Within HSE06 + SOC, holes in orthorhombic Ba2Ge5N8 (Pmn2_1) is found to have a (S²σ/τ)_max at room temperature of 23 ×10¹⁰ W/(m K² s), a (S²σ/τ)_max at T = 600 K of 31 ×10¹⁰ W/(m K² s) and a (S²σ/τ)_max at T = 900 K of 35 ×10¹⁰ W/(m K² s). Na (110) in contact with TaN (10−10) (tungsten carbide structure) was studied in r2SCAN+rVV10, where its reversible work per unit area to separate the interface into two free surfaces equals 1.34 J m-2, its adhesion energy Wad (capped at twice the metal's surface energy) equals 0.53 J m-2, its contact angle θ equals 0 ° and its equilibrium interfacial distance d0 equals 2.26 angstrom. Pb2GeF8 (C2/m) was studied in r2SCAN + SOC, where its magnitude of the valence-band spin splitting equals 0.00 meV, its coefficient α of the SOC-induced valence-band spin splitting equals 0.00 eV Å, its spin splitting ΔCB equals 0.00 meV and its conduction-band spin-splitting coefficient α equals 0.00 eV Å. Within r2SCAN, trigonal Pd2In3 (P-3m1) is found to have a root-mean-square displacement of palladium along the c axis at 298 K of 0.085 angstrom, an rms displacement of Pd perpendicular to c at 298 K of 0.094 angstrom, a root-mean-square displacement of indium along the c axis at 298 K of 0.092 angstrom and an rms displacement of In perpendicular to c at 298 K of 0.095 angstrom. orthorhombic In2ZrF11 (Ibam) was studied in HSE06, where its calculated bandgap equals 3.02 eV. trigonal Ba3BiSb2O9 (P-3m1) was studied in r2SCAN, where its 11 component of the elastic stiffness tensor in Voigt notation equals 220 GPa, its 12 component of the elastic stiffness tensor in Voigt notation equals 87.3 GPa, its 13 component of the elastic stiffness tensor in Voigt notation equals 91.5 GPa, its 33 component of the elastic stiffness tensor in Voigt notation equals 192 GPa, its 44 component of the elastic stiffness tensor in Voigt notation equals 77.1 GPa and its 14 component of the elastic stiffness tensor in Voigt notation equals -14.6 GPa. Within r2SCAN+rVV10, monoclinic La6Sb3P2Te (C2/m) is found to have a L* value of 64, a CIELAB a* (+ red, − green) of 0.00, a CIELAB b* of -4 and a CIE 1976 a,b chroma of 4. hexagonal cesium nickel trichloride (P6_3/mmc) was studied in r2SCAN+U+rVV10 shifted to the HSE06 gap, where its threshold energy for direct absorption of 1 per micrometer equals 4.59 eV, its calculated energy difference ΔE (absorption onset minus band gap) equals 0.12 eV, its threshold energy for direct absorption of 10 per micrometer equals 5.06 eV, its direct-transition absorption coefficient α(589 nm) equals 0.00 per μm and its ideal solar cell efficiency for a 0.5 μm thick absorber with direct absorption only equals 0.0 %. The (10-2) face of monoclinic La3BiO3 (C2/m) (terminated by 2 O over O, from the bulk band edges) was studied in r2SCAN, where its surface ionization energy equals 2.98 eV. BaSr3Zn (C2/m) was studied in r2SCAN, where its formation energy equals -0.04 eV atom⁻¹. Cu3TaTeSe2S (Cm) was studied in r2SCAN + SOC, where its magnitude of the valence-band spin splitting equals 0.00 meV, its coefficient α of the SOC-induced valence-band spin splitting equals 0.11 eV Å, its spin splitting ΔCB equals 26 meV and its conduction-band spin-splitting coefficient α equals 0.38 eV Å. The P_N–Mg_Ga center in gallium(III) nitride was studied in HSE06 (remark: Mg_Ga–P_N(+5) may not be converged; Mg_Ga–P_N can rearrange into a lower defect), where its pairing energy (Fermi energy at the valence band edge, positive if bound) equals 3.76 eV.